Q: What does DFT (r2SCAN) give for MgPdAgGa [F-43m, #216] (remark: metallic, and in good metals electrons carry most of the heat)?
A: The bulk over shear modulus is 3.34, the longitudinal sound speed is 4.35 km/s, the transverse sound speed is 2.02 km/s, the mean sound speed is 2.27 km/s, the Debye temperature is 269 K and the minimum lattice thermal conductivity is 0.74 W/(m K).

Task: estimate the PET-OMAD-S (machine-learned potential) result for HfTaC2 [P4/mmm, #123] (remark: without LO-TO splitting).
Answer: highest zone-center phonon 633 cm⁻¹

Q: What does DFT (PBEsol) give for Pt substituting for Ni (next to 4 Fe, 4 Mn and 4 Ni) in Mn2Fe2Ni3 [I4mm] (16.7% Pt) (remark: doubtful)?
A: The lattice constant a is 2.473 Å, the lattice constant c is 24.75 Å, the mean distance from the doped site to its 12 nearest neighbours is 2.545 Å and the change in volume per atom is 3.833 %.

Task: estimate the DFT (r2SCAN) result for Cu4Al [P2_13, #198].
Answer: density 7.66 g/cm³, energy above competing phases 39 meV/atom, cohesive energy 3.96 eV/atom and states at Fermi level 0.26 per eV per atom

Q: What does DFT (r2SCAN) give for the (100) surface of V5Pt [C2/m]?
A: The surface energy is 2.96 J/m².

Q: What does r2SCAN+rVV10 give for Zn(H2PO4)2·2H2O [P2_1/c, #14]?
A: The mean Bader charge (Zn) is 1.47 e, the mean Bader charge (H) is 0.66 e, the mean Bader charge (P) is 3.88 e and the mean Bader charge (O) is -1.45 e.

Task: estimate the DFT (r2SCAN) result for Zr2InC [Cm, #8].
Answer: density of states within about 0.4 eV of the Fermi level 0.348 states/eV per atom and highest zone-centre vibration of the computed cell 581.1 cm⁻¹

Q: What does r2SCAN+rVV10 give for Tl2GeSe2S [C2/m]?
A: The electron density of states mass is 1.1 m_e, the effective density of conduction states at 300 K is 2.9e+19 per cm³, the distance to the next conduction band is 0.35 eV, the hole mass is 0.70 m_e, the hole density of states mass is 2.1 m_e and the effective density of valence states at 300 K is 7.7e+19 per cm³.

Task: estimate the PET-OMat-S (machine-learned potential) result for BaSr3I4Br4 [Pm, #6].
Answer: shear modulus (Hill average) 10.56 GPa, Young's modulus (Hill average) 27.89 GPa, highest zone-centre vibration of the computed cell 124.0 cm⁻¹, energy of mixing from BaIBr and SrIBr in the Pnma structure 3.599 meV/atom, Poisson's ratio (Hill average) 0.321 and longitudinal speed of sound in a polycrystal 2.900 km/s

Task: estimate the DFT (r2SCAN) result for Zr4Ni3Al16 [P4/mmm, #123].
Answer: elastic constant (C11) 197 GPa, elastic constant (C12) 82.5 GPa, elastic constant (C13) 70.8 GPa, elastic constant (C33) 220 GPa, elastic constant (C44) 51.2 GPa and elastic constant (C66) 87.4 GPa

Q: What does r2SCAN+rVV10 give for the (22-1) surface of Sn6Se5 [C2/m]?
A: The work function is 4.36 eV.

Task: estimate the DFT (r2SCAN) result for alpha-sodium aluminate.
Answer: density 3.62 g/cm³ and cohesive energy 5.37 eV/atom
Measurements on it find a density of 3.61 g/cm³ (α-NaFeO2 type, high-pressure form, synthesised at 110 kbar and 900 C).

Q: What does DFT (r2SCAN) give for Y3Mg2Au3Zn [Amm2, #38]?
A: The states at Fermi level with spin-orbit coupling is 0.66 per eV per atom.

Task: estimate the r2SCAN+rVV10 result for InTaF8 [R-3m, #166].
Answer: density 5.92 g/cm³, energy above competing phases 142 meV/atom and cohesive energy 4.89 eV/atom

Q: What does DFT (r2SCAN) give for a neutral In vacancy defect in Au2Zn2In [I4/mmm, #139] (supercell size: 25 atoms)?
A: The density of states within about 0.4 eV of the Fermi level is 0.293 states/eV per atom.

Task: estimate the DFT (PBEsol) result for Ti5NbIr6 [Immm, #71] (remark: without LO-TO splitting).
Answer: highest zone-center phonon 324 cm⁻¹